First-principles data

Ga3P2As (space group I-4m2)
functional: GFN1-xTB (tight binding)
unit cell volume: 275.5 Å³
number of atoms in the cell: 12

GeHf2N4 (space group Fd-3m)
functional: DFT-r2SCAN
cell volume (56 atoms): 680.4 Å³
volume per atom: 12.15 Å³

Sc2ZrNiCu2Al3 (space group Amm2)
functional: r2SCAN+rVV10
cell volume V: 290.2 Å³
number of formula units Z: 2

Fr2Ga2Sb2O (space group C2/m)
functional: DFT-r2SCAN
cell volume (Z = 2): 449.5 Å³

C2NP3Zn2 (space group Cc)
functional: PET-OMAD-S (machine-learned potential)
unit cell volume: 639.4 Å³
number of atoms in the cell: 32

O2Ti-II
functional: optB88-vdW
unit cell volume (Z = 4): 125.3 Å³

LaScCu10 (space group Pmmm)
functional: DFT-r2SCAN
unit cell volume (Z = 1): 175.0 Å³

Hf2N6W3Zr (space group P-62m)
functional: DFT (LDA)
conventional cell volume (Z = 1): 128.0 Å³

HfZrN2 (space group C2/m)
functional: PET-OMat-S (machine-learned potential)
conventional cell volume (16 atoms): 190.3 Å³

F3KPb (space group R3c)
functional: DFT-r2SCAN
volume of the unit cell (hexagonal axes): 576.6 Å³
number of formula units Z: 6
volume per atom: 19.22 Å³

Gd2H3N (space group P-3m1)
functional: DFT-r2SCAN
unit cell volume (6 atoms): 65.40 Å³

Br4F2Hf3Mo4N6S8Zr3 (space group P1)
functional: DFT-r2SCAN
cell volume: 582.9 Å³
number of formula units Z: 1

Au3In4K (space group P4/mmm)
functional: r2SCAN+rVV10
unit cell volume (Z = 1): 196.5 Å³
volume per atom: 24.56 Å³

Pt4BiP6 (space group C2/c)
functional: DFT-r2SCAN
unit cell volume: 755.5 Å³
number of formula units Z: 4
volume per atom: 17.17 Å³

BaAgP (space group P63/mmc)
functional: DFT-HSE06
unit-cell volume (6 atoms): 156.8 Å³

Pt3O8 (space group R-3)
functional: DFT-PBEsol
unit cell volume (hexagonal axes, Z = 3): 347.6 Å³

AuCdLaSb2 (space group P3m1)
functional: AM05
unit cell volume (5 atoms): 146.5 Å³

HNdS (space group P4/nmm)
functional: DFT-r2SCAN
unit cell volume: 99.94 Å³
number of formula units Z: 2

BeCaO2 (space group I-42d)
functional: DFT-r2SCAN
unit cell volume (16 atoms): 161.6 Å³
volume per atom: 10.10 Å³

H2NiPr (space group Cmcm)
functional: DFT-r2SCAN
unit cell volume (16 atoms): 207.0 Å³

ScVB4 (space group Pmmm)
functional: DFT-r2SCAN
volume of the conventional unit cell (6 atoms): 53.16 Å³
volume per atom: 8.860 Å³

C3Ta2Ti (space group P4/nmm)
functional: BEEF-vdW
volume of the conventional unit cell: 131.0 Å³
number of atoms in the cell: 12
volume per atom: 10.92 Å³

AgBi2Cs3K2 (space group C2/m)
functional: DFT-PBEsol
conventional cell volume: 672.6 Å³
number of formula units Z: 2
volume per atom: 42.04 Å³

cubic H2Ti
functional: MACE-MPA-0 (machine-learned potential)
volume of the conventional unit cell (12 atoms): 85.09 Å³